Calculated properties

- ordered LaIn₀.₂Al₀.₈ (P4/mmm): r²SCAN second-order elastic constant C11 68.8 GPa, second-order elastic constant C12 40.7 GPa, second-order elastic constant C13 43.5 GPa, second-order elastic constant C33 67.4 GPa, second-order elastic constant C44 48.9 GPa, second-order elastic constant C66 50.1 GPa
- K₃MnCl₇ (P4/mbm): HSE06 largest sphere-integrated Mn moment magnitude 3.15 μ_B
- Cu₂MnGa (Fm-3m), parallel spins: GGA-PBEsol unit-cell parameter a 5.849 angstrom, ρ_calc 8.358 g/cm³, mean distance to the closest neighbouring atom 2.533 angstrom
- La2NiZnC (P4/mmm): r²SCAN position of the reflectivity dip 670 nm, R at the reflectance dip 55 %